Simulation summary

Compound	Space group	Case	Theory	Mean surface stress (f_xx + f_yy)/2 (tension positive) [N/m]
Te	C2/m	(110) surface, ending in Te over Te and Te and, on the other side, ending in Te over Te	r2SCAN+rVV10	0.1